DFT results

Bi2Te3-type In<sub>2</sub>Te<sub>3</sub> in R-3m, rhombohedral
functional: PET-OMAD-S (machine-learned potential)
unit cell volume (hexagonal axes, 15 atoms): 444.3 Å³

tetragonal MgAu<sub>2</sub>SiSe<sub>4</sub> in I-42m, tetragonal
functional: rev-vdW-DF2
cell volume V: 401.0 Å³
number of atoms in the cell: 16
volume per atom: 25.06 Å³

cubic Ca<sub>6</sub>Sn<sub>2</sub>NF in Fm-3m, cubic
functional: SevenNet-0 (machine-learned potential)
unit cell volume (40 atoms): 952.5 Å³
volume per atom: 23.81 Å³

cubic CsPbCl<sub>3</sub> in Pm-3m, cubic
functional: PBEsol
cell volume V (5 atoms): 176.8 Å³
volume per atom: 35.37 Å³

cubic Ba<sub>2</sub>ZrPbO<sub>6</sub> in Fm-3m, cubic
functional: PBE
unit cell volume: 629.9 Å³
number of atoms in the cell: 40

monoclinic MgCu<sub>3</sub>Zn<sub>9</sub> in C2/m, monoclinic
functional: r²SCAN
unit cell volume (26 atoms): 366.3 Å³
volume per atom: 14.09 Å³

RhInNa2Se4 in P2/m, No. 10
functional: r²SCAN
unit cell volume (8 atoms): 177.8 Å³
volume per atom: 22.23 Å³

rhombohedral NaNCO in R3m, rhombohedral
functional: SevenNet-0 (machine-learned potential)
unit cell volume (hexagonal axes): 176.8 Å³
number of formula units Z: 3